Calculated properties

Ti₃AlIr₄Co₁₆ (space group P-43m)
functional: PBEsol
volume of the conventional unit cell: 280.9 Å³
number of atoms in the cell: 24

ErHBr₂ (space group P6₃/mmc)
functional: r²SCAN+D3(BJ)
unit cell volume (Z = 2): 172.7 Å³

SrIrO₃ (space group Imma)
functional: r2SCAN
unit-cell volume (20 atoms): 245.4 Å³

ThPo (space group Pm-3m)
functional: PBE
cell volume V (2 atoms): 61.52 Å³

NaTaH₄ (space group R-3m)
functional: r2SCAN
unit cell volume (hexagonal axes): 160.9 Å³
number of atoms in the cell: 18
volume per atom: 8.940 Å³

Na₂PdS₂ (space group Cmc2₁)
functional: PET-OMat-S (machine-learned potential)
unit-cell volume (Z = 4): 410.3 Å³
volume per atom: 20.52 Å³

Sc₃Hf₄Zr (space group Pmm2)
functional: r2SCAN
conventional cell volume (8 atoms): 182.3 Å³
volume per atom: 22.79 Å³

MnPt₂Ga (space group P4/mmm)
functional: PBEsol
remark: not the ground state
cell volume V: 57.43 Å³
number of formula units Z: 1
volume per atom: 14.36 Å³

Hf3Cu (space group P4/mmm)
functional: MS-B86bl
cell volume (Z = 1): 76.67 Å³
volume per atom: 19.17 Å³

Cs₂KAlCl₆ (space group Fm-3m)
functional: r2SCAN
unit cell volume (Z = 4): 1203 Å³

Heusler TiFe₂Ga
functional: PBEsol
unit-cell volume: 190.0 Å³
number of atoms in the cell: 16
volume per atom: 11.87 Å³

BaEu₂ZnO₅ (space group Immm)
functional: r2SCAN
volume of the conventional unit cell (18 atoms): 260.5 Å³

Cs2Ag2SeTe (space group P-6m2)
functional: LDA
unit cell volume: 190.7 Å³
number of formula units Z: 1

Sc₃Se₂SF₃ (space group R32)
functional: r²SCAN+SOC
cell volume V (hexagonal axes): 412.6 Å³
number of formula units Z: 3
volume per atom: 15.28 Å³

Mo₂SeS₃ (space group Pm)
functional: HSE06+D3
cell volume: 109.7 Å³
number of formula units Z: 1

CsLaPb2O6 (space group P4/mmm)
functional: PET-OMAD-S (machine-learned potential)
cell volume V (10 atoms): 157.5 Å³
volume per atom: 15.75 Å³

CrTaC₂ (space group P4/mmm)
functional: PBE
cell volume: 41.00 Å³
number of atoms in the cell: 4

Ti₁₃Ni₂ (space group P-1)
functional: r²SCAN+rVV10
cell volume (Z = 1): 240.5 Å³
volume per atom: 16.03 Å³

Cs₃RbK₂Bi₂ (space group P3m1)
functional: PET-OMAD-S (machine-learned potential)
unit cell volume (8 atoms): 400.5 Å³

ZrMoO₄ (space group I4₁/amd)
functional: r²SCAN+rVV10
unit cell volume (24 atoms): 249.8 Å³
volume per atom: 10.41 Å³

Y₄Ti₄Pb₃Ge (space group I4mm)
functional: PET-OMat-S (machine-learned potential)
cell volume: 577.5 Å³
number of atoms in the cell: 24

RaFAt (space group P4/nmm)
functional: PBEsol
conventional cell volume: 188.1 Å³
number of atoms in the cell: 6

Ge3Sn2SiN8 (space group Pm)
functional: MACE-MPA-0 (machine-learned potential)
unit cell volume: 192.1 Å³
number of formula units Z: 1
volume per atom: 13.72 Å³

BaPd₂CSe (space group P4mm)
functional: PBEsol
cell volume V: 94.14 Å³
number of atoms in the cell: 5

VBO4 (space group I-4)
functional: r²SCAN+rVV10
unit cell volume: 159.2 Å³
number of atoms in the cell: 12

B2 CuZn
functional: WC
unit cell volume (2 atoms): 24.78 Å³

Cr₃B₄ (space group Immm)
functional: BLYP
volume of the unit cell (Z = 2): 115.2 Å³

YWB₃ (space group P2₁/m)
functional: r2SCAN
unit cell volume: 114.6 Å³
number of atoms in the cell: 10

SnPbS2 (space group P-3m1)
functional: LDA
unit cell volume (4 atoms): 97.29 Å³

ScOI (space group C2/m)
functional: HSE06+D3(BJ)
unit cell volume (24 atoms): 511.7 Å³

ZrTiS₆ (space group Pm)
functional: r²SCAN+rVV10
unit cell volume: 158.3 Å³
number of formula units Z: 1

MgCd2Hg3Se6 (space group P3m1)
functional: PBEsol
conventional cell volume (Z = 1): 339.2 Å³
volume per atom: 28.27 Å³